{"formula": "defect chalcopyrite CdGa2Te4", "sg": "I-4", "xc": "PET-OMat-S (machine-learned potential)", "unit-cell volume [Å³]": 473.6, "number of formula units Z": 2, "volume per atom [Å³]": 33.83}
{"formula": "GaYN2", "sg": "P3m1", "xc": "PET-MAD-S 1.6 (machine-learned potential)", "unit cell volume (Z = 1) [Å³]": 59.43}